Calculated properties

When InYS3 (No. 8) is calculated with rev-vdW-DF2, the unit cell volume (Z = 2) is 252.7 Å³ and the volume per atom is 25.27 Å³. We ran PET-OMat-S (machine-learned potential) on In2Ru2LaB (No. 123) and found that its unit cell volume is 113.8 Å³, its number of formula units Z is 1 and its volume per atom is 18.96 Å³. When Hf2LaNaO6 (No. 121) is calculated with DFT (PBE), the unit cell volume (20 atoms) is 269.5 Å³. We ran PET-MAD-S 1.6 (machine-learned potential) on BeCd2MgTe4 (No. 6) and found that its unit cell volume (Z = 1) is 250.9 Å³. When CoK2H5 (No. 107) is calculated with r2SCAN meta-GGA, the unit cell volume (Z = 2) is 244.8 Å³ and the volume per atom is 15.30 Å³. We ran r2SCAN meta-GGA on anti-Ruddlesden–Popper Ca4As2O (I4/mmm) and found that its unit cell volume (14 atoms) is 316.4 Å³ and its volume per atom is 22.60 Å³. We ran r2SCAN meta-GGA on Y3ScGe8 (C222) and found that its unit cell volume (24 atoms) is 509.1 Å³. We ran DFT (PBEsol) on NbRuCoPt (Pmmm) and found that its unit cell volume (Z = 1) is 54.80 Å³. We ran PET-MAD-S 1.6 (machine-learned potential) on MgZnTe2 (I-42d) and found that its unit cell volume is 496.1 Å³, its number of formula units Z is 4 and its volume per atom is 31.01 Å³. We ran r2SCAN+U on KPu2F11 (Ibam) and found that its unit cell volume is 1100 Å³, its number of formula units Z is 4 and its volume per atom is 19.64 Å³. We ran HSE06 hybrid DFT on InHgCuTe3 (No. 20) and found that its unit cell volume is 771.4 Å³ and its number of formula units Z is 4. When MgZnGeSiAs4 (I-4) is calculated with MS1, the unit cell volume is 372.8 Å³, the number of formula units Z is 2 and the volume per atom is 23.30 Å³. When GaCuSr2 (No. 160) is calculated with HSE06 hybrid DFT, the unit cell volume (hexagonal axes, 12 atoms) is 412.8 Å³. We ran r2SCAN+rVV10 on Cu2SrGeSe4 (No. 23) and found that its unit cell volume (Z = 2) is 375.4 Å³. We ran SevenNet-l3i5 (machine-learned potential) on LaScO3 (No. 155) and found that its unit cell volume (hexagonal axes) is 439.4 Å³ and its number of atoms in the cell is 30. When Sr2TiO9P2 (No. 9) is calculated with r2SCAN meta-GGA, the unit cell volume (56 atoms) is 682.1 Å³. We ran PET-OMAD-S (machine-learned potential) on Cu3AgCd2Si2Te8 (C2) and found that its unit cell volume (Z = 2) is 903.4 Å³. We ran rigid-ion Morse (force field) on ScAlO3 (No. 62) and found that its unit cell volume is 205.7 Å³, its number of formula units Z is 4 and its volume per atom is 10.29 Å³. We ran DFT (PBE) on δ-MoN (P63mc) and found that its unit cell volume is 162.1 Å³ and its number of atoms in the cell is 16. We ran r2SCAN+rVV10 on Bi4SnS7 (Cm) and found that its unit cell volume (24 atoms) is 604.6 Å³. When MnCoO2 (No. 115) is calculated with r2SCAN+U, the unit cell volume (Z = 1) is 50.08 Å³ and the volume per atom is 12.52 Å³. When InBN2 (No. 12) is calculated with r2SCAN+rVV10, the unit cell volume (Z = 4) is 175.0 Å³. When zinc-blende BeO is calculated with DFT-LDA, the unit cell volume (Z = 4) is 53.14 Å³. We ran r2SCAN meta-GGA on Sn2CaF6 (No. 58) and found that its unit cell volume is 337.5 Å³, its number of atoms in the cell is 18 and its volume per atom is 18.75 Å³.